crystal  symmetry  method  MLIP zero-point energy E_ZPE [meV atom⁻¹]  vibrational entropy at 298 K by a learned potential [J/(mol K)]  experimental value
Bi2O3  P212121  a learned potential, harmonic, on a structure that the potential relaxed and DFT didn't  48.0  153.5  Bi2O3 (monoclinic, P21/c): standard entropy = 151 J/(mol K)